Computed values

stannite-type CuZn₂InSe₄ by HSE06 -> total magnetic moment per atom 0.00 Bohr magnetons per atom
Zn2SnGeP4 (space group P1) by SevenNet-l3i5+D3(BJ) (machine-learned potential) -> volume per atom 21.0 Å³/atom
chalcopyrite MgSnAs₂ by r²SCAN -> ρ_calc 4.40 g cm⁻³, decomposition energy ΔEd (compound minus competing phases) -41 meV per atom, cohesion energy 3.08 eV/atom
intermetallic CrPd₅Cu₄ (space group P4/mmm) by r²SCAN -> closest Pd–Cu contact distance 2.57 Å, closest Cr–Pd contact distance 2.67 Å
BaCuSbSe₃ (space group P2₁/m) by r2SCAN+rVV10 shifted to the HSE06 gap -> long-wavelength refractive index 3.08, electronic part of the relative permittivity (εel) 9.51, refractive index n (λ = 589 nm) 3.69, Δn(λ → ∞) 0.172, birefringence Δn at 589 nm 0.446, photon energy at which the direct absorption coefficient reaches 1 μm⁻¹ 1.97 eV
RuIn3 (space group P42/mnm), -1% biaxial strain in the (110) plane by PET-OMAD-S+D3(BJ) (machine-learned potential) -> volume per atom 21.0 Å³/atom
calcium lead titanium oxide (CaPbTi₂O₆) (space group P4mm) by LDA -> volume per atom 11.6 Å³/atom
lithium hafnium iodide (Li₂HfI₆) (space group R-3) by HSE06+D3 -> volume per atom 35.0 Å³/atom
RuSiP3O11 (space group R-3c) by r²SCAN -> closest P–O contact distance 1.49 Å, closest Si–O contact distance 1.57 Å, closest Ru–O contact distance 2.04 Å
Rb2S2 (space group Immm) by r2SCAN+rVV10 -> modulus of rigidity 5.1 GPa, modulus of elasticity in tension 13.9 GPa, Poisson ratio 0.37, ρ_calc 2.68 g cm⁻³, incompressibility K 17.1 GPa, universal elastic anisotropy index 2.0 [experimental value: Rb2S2 (phase not stated): density = 2.79 g/cm³]
molybdenum vanadium nitride (MoVN) (space group P3m1) by RPA@r2SCAN -> formation energy -0.51 eV/atom
lutetium copper silver oxide (Lu₃Cu₂AgO₆) (space group C2/m) by SevenNet-0 (machine-learned potential) -> polycrystalline shear wave velocity 1.868 km s⁻¹, Debye characteristic temperature from elastic data 254.6 K